First-principles data

crystal & symmetry & case & method & remark & result \\
\hline
Li$_{6}$NBr$_{3}$ & Ibca, No. 73 & antisite N on the Br sublattice, atomic position 8e: 0, 0.25, 0.14 & r2SCAN with HSE06 band edges & further charges may be stable & zero-phonon energy for hole capture at a centre of charge -2 2.43 eV; relaxation energy for hole capture in charge state -2 0.84 eV; mean phonon energy ħω for hole capture at q = -2 55 meV; Huang–Rhys factor (lower bound) for hole capture in the -2 charge state 15.3; classical barrier for nonradiative hole capture in charge state -2 0.76 eV; luminescence band maximum for radiative capture of a hole by the defect with charge -2 1.59 eV \\
CdTe (cadmium telluride) & P6$_{4}$22, No. 181 & antisite Cd on the Te sublattice & r2SCAN+rVV10 with HSE06 band edges & further charges may be stable; From another starting structure this defect rearranged the whole cell, so a lower form exists, its energies are upper limits, and its levels may be wrong & zero-phonon energy for hole capture at a centre of charge 0 0.61 eV; relaxation energy for hole capture in charge state 0 0.49 eV; mean phonon energy ħω for hole capture at q = 0 8 meV; Huang–Rhys factor (lower bound) for hole capture in the 0 charge state 58.1; classical barrier for nonradiative hole capture in charge state 0 0.01 eV \\